- tetragonal Cu2SrO4 (I4_1/a, tetragonal): DFT-r2SCAN vibrational entropy (50 K) 7.7 J/(mol K), vibrational entropy (100 K) 32.2 J/(mol K), vibrational entropy (200 K) 87.5 J/(mol K), vibrational entropy (298 K) 135.8 J/(mol K), vibrational entropy (600 K) 240.1 J/(mol K), vibrational entropy (1000 K) 325.5 J/(mol K)
- monoclinic NbLi5O5 (C2/c, monoclinic): DFT-r2SCAN vibrational entropy (50 K) 6 J/(mol K), vibrational entropy (100 K) 30 J/(mol K), vibrational entropy (200 K) 101 J/(mol K), vibrational entropy (298 K) 172 J/(mol K), vibrational entropy (600 K) 332 J/(mol K), vibrational entropy (1000 K) 465 J/(mol K)
- Ag2BeSnS4 (I-42m): DFT-r2SCAN isochoric heat capacity (50 K) 61.6 J/(mol K), isochoric heat capacity (100 K) 105.6 J/(mol K), isochoric heat capacity (200 K) 157.6 J/(mol K), isochoric heat capacity (298 K) 176.8 J/(mol K), isochoric heat capacity (600 K) 193.6 J/(mol K), isochoric heat capacity (1000 K) 197.6 J/(mol K)
- SrY2O4 (Pnma), element: Sr: r2SCAN, harmonic ratio of the lowest phonon gap's upper edge to its lower (1 if there is no gap) by r2SCAN 1.08, zero-point energy by r2SCAN 53.4 meV per atom, vibrational entropy at 298 K by r2SCAN 158.2 J/(mol K), mean frequency of Sr's vibrations by r2SCAN 138 cm⁻¹, mean force constant of Sr by r2SCAN 115 N/m, root-mean-square displacement of Sr along one axis at 0 K by r2SCAN 0.0398 Å
- tetragonal Fe4EuKP4 (P4/mmm, tetragonal): DFT-r2SCAN cohesive energy 4.17 eV/atom, states at Fermi level 0.72 per eV per atom, unenhanced Sommerfeld coefficient 17.1 mJ/(mol K²), density 4.99 g/cm³
- La3NiIr (C2/m): DFT-r2SCAN energy above hull 49 meV/atom, cohesive energy 5.18 eV/atom, states at Fermi level 0.73 per eV per atom, unenhanced Sommerfeld coefficient 8.65 mJ/(mol K²), density 7.57 g/cm³, formation energy with spin-orbit coupling -0.452 eV/atom
- trigonal InSc4YN6 (P-3m1, trigonal): DFT-r2SCAN lowest optical phonon at the zone centre (negative if imaginary) 83.31 cm⁻¹, mean linear thermal expansion coefficient at 300 K 8.523 10⁻⁶/K, mean Grüneisen parameter at 300 K 1.895, heat capacity at constant pressure at 300 K 239.5 J/(mol K), entropy at 298.15 K 225.8 J/(mol K)
- orthorhombic Bi3Pd5Ba (Cmcm, orthorhombic): DFT-r2SCAN energy above hull 31 meV/atom, cohesive energy 3.73 eV/atom, states at Fermi level 0.43 per eV per atom, unenhanced Sommerfeld coefficient 9.18 mJ/(mol K²), density 10.22 g/cm³, formation energy with spin-orbit coupling -0.411 eV/atom
- tetragonal CrAgTeF2 (P4/mmm, tetragonal): DFT-r2SCAN isochoric heat capacity (50 K) 39.5 J/(mol K), isochoric heat capacity (100 K) 74.5 J/(mol K), isochoric heat capacity (200 K) 103.0 J/(mol K), isochoric heat capacity (298 K) 113.5 J/(mol K), isochoric heat capacity (600 K) 121.5 J/(mol K), isochoric heat capacity (1000 K) 123.5 J/(mol K)
- Nb2CuO6, (100) thin film, roughly 11 angstroms thick, using the ordered phase's crystallographic axes, outermost oxygen atoms replaced by sulfur: PBEsol+DMFT electronic heat capacity coefficient γ 8.487 mJ/(mol K²)
- monoclinic Bi5SnIn7 (Cm, monoclinic): r2SCAN+rVV10 energy above hull 91 meV/atom, cohesive energy 2.61 eV/atom, states at Fermi level 0.44 per eV per atom, unenhanced Sommerfeld coefficient 13.5 mJ/(mol K²), density 8.48 g/cm³, formation energy with spin-orbit coupling 0.058 eV/atom
- hexagonal Re5Tb12C15 (P-62m, hexagonal): DFT-r2SCAN (remark: 4f levels left out) energy above hull 2 meV/atom, states at Fermi level 0.26 per eV per atom, unenhanced Sommerfeld coefficient 19.8 mJ/(mol K²), density 9.80 g/cm³, formation energy with spin-orbit coupling -0.504 eV/atom
- monoclinic NbHfO4 (C2/m, monoclinic): PBEsol+DMFT electronic heat capacity coefficient γ 5.700 mJ/(mol K²)
- Ta2Ti3C2N3 (P3m1): PBEsol+DMFT electronic heat capacity coefficient γ 21.36 mJ/(mol K²)
- Rb3HgNp3S8 (C2/m): r2SCAN+rVV10 energy above hull 58 meV/atom, cohesive energy 4.41 eV/atom, states at Fermi level 0.30 per eV per atom, unenhanced Sommerfeld coefficient 10.6 mJ/(mol K²), density 5.44 g/cm³, formation energy with spin-orbit coupling -1.554 eV/atom
- Sr2Pt (Pnnm): DFT-r2SCAN energy above hull 12 meV/atom, cohesive energy 3.79 eV/atom, states at Fermi level 0.26 per eV per atom, unenhanced Sommerfeld coefficient 1.83 mJ/(mol K²), density 5.44 g/cm³, formation energy with spin-orbit coupling -0.650 eV/atom
- orthorhombic Sn4Zn4Y3 (Immm, orthorhombic): DFT-r2SCAN energy above hull 134 meV/atom, cohesive energy 3.28 eV/atom, states at Fermi level 0.29 per eV per atom, unenhanced Sommerfeld coefficient 7.4 mJ/(mol K²), density 6.67 g/cm³, formation energy with spin-orbit coupling -0.436 eV/atom
- orthorhombic NiHfSi (Pnma, orthorhombic): DFT-PBEsol lowest optical phonon at the zone centre (negative if imaginary) 109.3 cm⁻¹, mean linear thermal expansion coefficient at 300 K 7.933 10⁻⁶/K, mean Grüneisen parameter at 300 K 1.690, heat capacity at constant pressure at 300 K 68.34 J/(mol K), entropy at 298.15 K 82.89 J/(mol K)
- tetragonal Fe2Ba2OSe2F2 (I4/mmm, tetragonal): DFT-r2SCAN isochoric heat capacity (50 K) 67.5 J/(mol K), isochoric heat capacity (100 K) 141.3 J/(mol K), isochoric heat capacity (200 K) 194.4 J/(mol K), isochoric heat capacity (298 K) 209.7 J/(mol K), isochoric heat capacity (600 K) 220.5 J/(mol K), isochoric heat capacity (1000 K) 223.2 J/(mol K)
- CrMnRu2 (Amm2): DFT-r2SCAN energy above hull 141 meV/atom, cohesive energy 4.76 eV/atom, states at Fermi level 0.67 per eV per atom, unenhanced Sommerfeld coefficient 6.32 mJ/(mol K²), density 9.63 g/cm³
- tetragonal ZnCu2O2 (P4_12_12, tetragonal): PET-MAD, harmonic, at constant volume, on a structure that the potential relaxed and DFT didn't harmonic heat capacity at 298 K by a learned potential 103.0 J/(mol K)
- orthorhombic Al2Ti (Cmmm, orthorhombic): DFT-r2SCAN energy above hull 0.0 meV/atom, cohesive energy 4.42 eV/atom, states at Fermi level 0.36 per eV per atom, unenhanced Sommerfeld coefficient 2.58 mJ/(mol K²), density 3.59 g/cm³ [expt.: Al2Ti (I41/amd): density 3.512 g/cm³ (X-ray density)]
- orthorhombic PdMn3Nb2 (Ama2, orthorhombic): DFT-r2SCAN energy above hull 99 meV/atom, cohesive energy 4.54 eV/atom, states at Fermi level 1.00 per eV per atom, unenhanced Sommerfeld coefficient 14.10 mJ/(mol K²), density 8.27 g/cm³
- ZrPdAg (I4mm), (110) surface, 4.9 Å film: PBEsol+DMFT electronic heat capacity coefficient γ 6.543 mJ/(mol K²)